Simulation summary

C6H16Cl6N4O4Re in P-1, triclinic
functional: r2SCAN+rVV10
elastic constant (C24): -6.4 GPa
elastic constant (C25): -3.3 GPa
elastic constant (C26): -2.4 GPa
elastic constant (C34): -2.0 GPa
elastic constant (C35): 1.1 GPa
elastic constant (C36): 3.4 GPa

Cs2 Fe1 Te2 in Ibam, orthorhombic
functional: r2SCAN+rVV10
magnetic moment: 0.00 μB/atom

Al5 Y6 Zn1 in Cmmm, orthorhombic
functional: DFT-r2SCAN
volume: 23.3 Å³/atom

Ag1 Ta2 Te4 in Pm, monoclinic
functional: r2SCAN+rVV10
states at Fermi level with spin-orbit coupling: 0.36 per eV per atom

monoclinic TaSb2(20-1) on zircon-type ZrSiO4(110)
functional: r2SCAN+rVV10
shortest distance across: 2.16 Å
interface dipole: 0.18 eV

Cu1 Pd1 Zn4 in C2/m, monoclinic
functional: DFT-r2SCAN
shear modulus: 31.8 GPa
Young's modulus: 88.1 GPa
Poisson ratio: 0.39
density: 8.87 g/cm³
hydrostatic bulk modulus: 129 GPa
universal anisotropy index: 14

Zr8V in I4/mmm, -1.5% biaxial strain in the (001) plane
functional: DFT-r2SCAN
strain normal to the (001) plane: 2.213 %

K1 Mn3 Sb4 in P-3m1, trigonal
functional: DFT-r2SCAN
remark: the magnetic order is undecided
largest atomic moment: 3.95 μB
magnetisation: 0.59 T
size of the spin polarisation at Fermi level: 46 %
lead of parallel spins over the best other order: 1 meV per magnetic atom